First-principles data

With r²SCAN, we obtain for ZrTi2In5 (I4/mmm) a net moment of 0.0 μB/atom.
With r²SCAN, we obtain for rhombohedral Sr₃GeN₃ (R3̄, rhombohedral) a net moment of 0.0 μB/atom.
Calculations on Li2CaAl2Si2 (R-3m) with r²SCAN yield a net moment of 0.0 μB/atom.
Calculations on a (100) slab of tetragonal FeSb₂O₆ (P4₂/mnm, tetragonal) (9.4 Å film) with LDA yield a net moment of 0.5 μB/atom.
Calculations on cubic MnHf₃N₄ (Pm3̄m, cubic) with r²SCAN yield a net moment of 0.0 μB/atom.
With HISS, we obtain for Mn₂AlB₂ MAB phase (Cmmm, orthorhombic) (-2.4% biaxial strain in the (100) plane) a net moment of 0.3 μB/atom.
Calculations on PtRhCu2 (Cmmm) (on the lattice of PtAgCu2) with r²SCAN yield a net moment of 0.3 μB/atom.
With r²SCAN, we obtain for tetragonal Fe₂Ni₃Cu (P4/mmm, tetragonal) a net moment of 1.2 μB/atom.
Calculations on monoclinic Fe₂AlO₄ (C2/c, monoclinic) with r2SCAN+U yield a net moment of 0.1 μB/atom.
Calculations on orthorhombic Ti₂WCo (Cmmm, orthorhombic) with HSE06 yield a net moment of 0.0 μB/atom.
Calculations on orthorhombic ScSbTe₃ (Pnma, orthorhombic) with r2SCAN+D4 yield a net moment of 0.0 μB/atom.
Calculations on orthorhombic Ti₅Co₂NiC₅ (Pmma, orthorhombic) with PBEsol (remark: the magnetic order is undecided) yield a net moment of 0.3 μB/atom.
With r²SCAN, we obtain for tetragonal Ti₃Ge₃Sb₂As (P4/nmm, tetragonal) a net moment of 0.0 μB/atom.
With r²SCAN, we obtain for tetragonal Ni₁₄GaGe (P4/mmm, tetragonal) a net moment of 0.5 μB/atom.
Calculations on Mn4Co3Fe (P4/mmm) with PBEsol yield a net moment of 1.9 μB/atom.
With r2SCAN+U, we obtain for rhombohedral LaCrF₆ (R3̄m, rhombohedral) a net moment of 0.4 μB/atom.
With r²SCAN, we obtain for the (110) surface of MoMnFeAl (F-43m) (4.1 Å film) (remark: doubtful) a net moment of 1.0 μB/atom.
With r²SCAN, we obtain for orthorhombic W₅Si₂ (Cmmm, orthorhombic) a net moment of 0.0 μB/atom.
With r2SCAN+U, we obtain for orthorhombic Ca₂FeO₄ (Cmce, orthorhombic) a net moment of 0.0 μB/atom.
Calculations on orthorhombic VFeCoRu (Pmmm, orthorhombic) with r²SCAN yield a net moment of 1.4 μB/atom.
With PBEsol+SOC, we obtain for Cu2CoSnSe4 (I-42m) a net moment of 0.0 μB/atom.
Calculations on Ti3Fe8Al (P3m1) with r²SCAN yield a net moment of 1.2 μB/atom.
Calculations on tetragonal NaTa₂C₂F (P4/nmm, tetragonal) with r²SCAN yield a net moment of 0.0 μB/atom.
With r2SCAN+U, we obtain for rhombohedral LiMoO₂ (R3̄m, rhombohedral) a net moment of 0.0 μB/atom.